First-principles data

AlNi14V [P4/mmm] by DFT-r2SCAN → energy above hull 34 meV/atom, cohesive energy 4.73 eV/atom, states at Fermi level 1.08 per eV per atom, unenhanced Sommerfeld coefficient 40.8 mJ/(mol K²), density 8.70 g/cm³
Sr2Ir2Zn [Immm] by DFT-r2SCAN → energy above hull 14 meV/atom, cohesive energy 4.22 eV/atom, states at Fermi level 0.45 per eV per atom, unenhanced Sommerfeld coefficient 5.30 mJ/(mol K²), density 9.12 g/cm³, formation energy with spin-orbit coupling -0.352 eV/atom
Pd3Sr [R-3m] by DFT-r2SCAN → energy above hull 0.0 meV/atom, cohesive energy 4.06 eV/atom, states at Fermi level 0.82 per eV per atom, unenhanced Sommerfeld coefficient 7.72 mJ/(mol K²), density 8.73 g/cm³
HfNiSb [F-43m] by DFT-r2SCAN → energy above hull 74 meV/atom, cohesive energy 5.09 eV/atom, states at Fermi level 0.49 per eV per atom, unenhanced Sommerfeld coefficient 3.45 mJ/(mol K²), density 10.64 g/cm³, formation energy with spin-orbit coupling -0.570 eV/atom
ErNi5Si3 [Pnma] by DFT-r2SCAN → energy above hull 0.0 meV/atom, states at Fermi level 0.43 per eV per atom, unenhanced Sommerfeld coefficient 9.09 mJ/(mol K²), density 7.95 g/cm³
TiCoGe [Pnma] by DFT-r2SCAN → energy above hull 8 meV/atom, cohesive energy 5.00 eV/atom, states at Fermi level 0.49 per eV per atom, unenhanced Sommerfeld coefficient 3.48 mJ/(mol K²), density 7.25 g/cm³
GaSc2Zn2 [C2/m] by DFT-r2SCAN → energy above hull 76 meV/atom, cohesive energy 3.22 eV/atom, states at Fermi level 0.75 per eV per atom, unenhanced Sommerfeld coefficient 8.85 mJ/(mol K²), density 5.27 g/cm³
Zr3CrCo8 [R3m] by DFT-r2SCAN → energy above hull 38 meV/atom, cohesive energy 5.03 eV/atom, states at Fermi level 1.01 per eV per atom, unenhanced Sommerfeld coefficient 28.4 mJ/(mol K²), density 8.14 g/cm³
IrMgNbRh [F-43m] by DFT-r2SCAN → energy above hull 41 meV/atom, cohesive energy 5.74 eV/atom, states at Fermi level 0.81 per eV per atom, unenhanced Sommerfeld coefficient 7.64 mJ/(mol K²), density 11.1 g/cm³, formation energy with spin-orbit coupling -0.555 eV/atom
Al3Ba2Pd [P6_3/mmc] by DFT-r2SCAN → energy above hull 104 meV/atom, cohesive energy 3.57 eV/atom, states at Fermi level 0.56 per eV per atom, unenhanced Sommerfeld coefficient 7.92 mJ/(mol K²), density 5.01 g/cm³
HfPd5Si [P4/mmm] by DFT-r2SCAN → energy above hull 0.0 meV/atom, cohesive energy 5.32 eV/atom, states at Fermi level 0.20 per eV per atom, unenhanced Sommerfeld coefficient 3.29 mJ/(mol K²), density 11.28 g/cm³, formation energy with spin-orbit coupling -0.817 eV/atom
NO2SrW [P1] by DFT-r2SCAN → energy above hull 12 meV/atom, cohesive energy 6.24 eV/atom, states at Fermi level 0.15 per eV per atom, unenhanced Sommerfeld coefficient 1.80 mJ/(mol K²), density 8.37 g/cm³, formation energy with spin-orbit coupling -2.187 eV/atom